compound	space group	system	functional	remark	result
Li2 O7 W2	P-1	O_i center	r2SCAN with HSE06 band edges	-	zero phonon line (hole capture at charge -2) 2.77 eV; relaxation energy (hole capture at charge -2) 1.34 eV; mean phonon energy (hole capture at charge -2) 43 meV; lower bound on the Huang Rhys factor (hole capture at charge -2) 31.1; classical barrier to nonradiative capture (hole capture at charge -2) 0.38 eV; emission peak if radiative (hole capture at charge -2) 1.43 eV
O4 Sn3	P21/c	Cl_O center, Wyckoff position 4e at (0.23, 0.68, 0.5)	r2SCAN+rVV10 with HSE06 band edges	-	zero phonon line (hole capture at charge 0) 2.09 eV; relaxation energy (hole capture at charge 0) 0.45 eV; mean phonon energy (hole capture at charge 0) 38 meV; lower bound on the Huang Rhys factor (hole capture at charge 0) 11.9; classical barrier to nonradiative capture (hole capture at charge 0) 1.49 eV; emission peak if radiative (hole capture at charge 0) 1.64 eV
zinc blende ZnSe	F-43m	Ta_Zn center	r2SCAN with HSE06 band edges	further charges may be stable	zero phonon line (electron capture at charge +2) 1.56 eV; relaxation energy (electron capture at charge +2) 0.28 eV; mean phonon energy (electron capture at charge +2) 24 meV; lower bound on the Huang Rhys factor (electron capture at charge +2) 11.7; classical barrier to nonradiative capture (electron capture at charge +2) 1.42 eV; emission peak if radiative (electron capture at charge +2) 1.27 eV
monoclinic HfO2	P21/c	Hf vacancy	r2SCAN with HSE06 band edges	further charges may be stable	zero phonon line (electron capture at charge -3) 3.59 eV; relaxation energy (electron capture at charge -3) 1.34 eV; mean phonon energy (electron capture at charge -3) 55 meV; lower bound on the Huang Rhys factor (electron capture at charge -3) 24.2; classical barrier to nonradiative capture (electron capture at charge -3) 0.96 eV; emission peak if radiative (electron capture at charge -3) 2.26 eV
As1 Ge2 P3 Zn2	C2	V_Ge center	r2SCAN with HSE06 band edges	-	zero phonon line (hole capture at charge -2) 1.35 eV; relaxation energy (hole capture at charge -2) 0.35 eV; mean phonon energy (hole capture at charge -2) 21 meV; emission peak if radiative (hole capture at charge -2) 1.00 eV
monoclinic ZrO2	P21/c	interstitial Co	r2SCAN with HSE06 band edges	-	zero phonon line (hole capture at charge +1) 3.06 eV; relaxation energy (hole capture at charge +1) 1.10 eV; mean phonon energy (hole capture at charge +1) 63 meV; lower bound on the Huang Rhys factor (hole capture at charge +1) 17.6; classical barrier to nonradiative capture (hole capture at charge +1) 0.87 eV; emission peak if radiative (hole capture at charge +1) 1.96 eV
Na2Li(NH2)3	P42/m	V on Li's site	r2SCAN with HSE06 band edges	further charges may be stable	zero phonon line (hole capture at charge +1) 2.65 eV; relaxation energy (hole capture at charge +1) 1.39 eV; mean phonon energy (hole capture at charge +1) 55 meV; lower bound on the Huang Rhys factor (hole capture at charge +1) 25.3; classical barrier to nonradiative capture (hole capture at charge +1) 0.29 eV; emission peak if radiative (hole capture at charge +1) 1.27 eV
MgSiP2	Pna21	interstitial P	r2SCAN with HSE06 band edges	further charges may be stable	zero phonon line (electron capture at charge 0) 1.33 eV; relaxation energy (electron capture at charge 0) 0.25 eV; mean phonon energy (electron capture at charge 0) 39 meV; lower bound on the Huang Rhys factor (electron capture at charge 0) 6.3; classical barrier to nonradiative capture (electron capture at charge 0) 1.18 eV; emission peak if radiative (electron capture at charge 0) 1.08 eV
Er1 O4 P1	I41/amd	Zr_Er center	r2SCAN with HSE06 band edges	-	zero phonon line (hole capture at charge 0) 5.26 eV; relaxation energy (hole capture at charge 0) 0.90 eV; mean phonon energy (hole capture at charge 0) 96 meV; lower bound on the Huang Rhys factor (hole capture at charge 0) 9.3; classical barrier to nonradiative capture (hole capture at charge 0) 5.29 eV; emission peak if radiative (hole capture at charge 0) 4.36 eV
3C-AlN	-	N_i center	r2SCAN with HSE06 band edges	further charges may be stable	zero phonon line (hole capture at charge 0) 2.44 eV; relaxation energy (hole capture at charge 0) 1.25 eV; mean phonon energy (hole capture at charge 0) 83 meV; lower bound on the Huang Rhys factor (hole capture at charge 0) 15.0; classical barrier to nonradiative capture (hole capture at charge 0) 0.28 eV; emission peak if radiative (hole capture at charge 0) 1.19 eV
cubic BP	-	V_P center	r2SCAN with HSE06 band edges	further charges may be stable	zero phonon line (electron capture at charge +1) 0.99 eV; relaxation energy (electron capture at charge +1) 0.08 eV; emission peak if radiative (electron capture at charge +1) 0.91 eV; emission width at 300 K (electron capture at charge +1) 0.15 eV
orthorhombic BeSiN2	-	C_N center, on the 4a site, fractional coordinates 0.08, 0.62, 0.37	r2SCAN with HSE06 band edges	-	zero phonon line (electron capture at charge 0) 4.27 eV; mean phonon energy (electron capture at charge 0) 99 meV; emission peak if radiative (electron capture at charge 0) 3.42 eV
B-type Dy2O3	-	Nd_Dy center, Wyck. 4i, x/a = 0.14, y/b = 0, z/c = 0.49	r2SCAN with HSE06 band edges	further charges may be stable	zero phonon line (electron capture at charge +1) 4.90 eV; relaxation energy (electron capture at charge +1) 1.08 eV; mean phonon energy (electron capture at charge +1) 52 meV; lower bound on the Huang Rhys factor (electron capture at charge +1) 20.8; classical barrier to nonradiative capture (electron capture at charge +1) 3.35 eV; emission peak if radiative (electron capture at charge +1) 3.81 eV
Pb6B10O21	P-1	Pb vacancy, site 2i at 0.34 0.14 0.7	r2SCAN with HSE06 band edges	further charges may be stable	zero phonon line (electron capture at charge -1) 2.99 eV; relaxation energy (electron capture at charge -1) 1.19 eV; mean phonon energy (electron capture at charge -1) 96 meV; classical barrier to nonradiative capture (electron capture at charge -1) 0.69 eV; emission peak if radiative (electron capture at charge -1) 1.80 eV; emission width at 300 K (electron capture at charge -1) 0.82 eV
B1 Li3 O3	P21/c	Zn_Li center, Wyckoff position 4e at (0.22, 0.02, 0.89)	r2SCAN with HSE06 band edges	-	zero phonon line (hole capture at charge -1) 4.99 eV; relaxation energy (hole capture at charge -1) 1.57 eV; mean phonon energy (hole capture at charge -1) 78 meV; lower bound on the Huang Rhys factor (hole capture at charge -1) 20.2; classical barrier to nonradiative capture (hole capture at charge -1) 1.85 eV; emission peak if radiative (hole capture at charge -1) 3.42 eV
Ba5V3O12F apatite	-	O_F center	r2SCAN with HSE06 band edges	-	zero phonon line (electron capture at charge 0) 3.08 eV; relaxation energy (electron capture at charge 0) 1.14 eV; mean phonon energy (electron capture at charge 0) 32 meV; lower bound on the Huang Rhys factor (electron capture at charge 0) 36.0; emission peak if radiative (electron capture at charge 0) 1.93 eV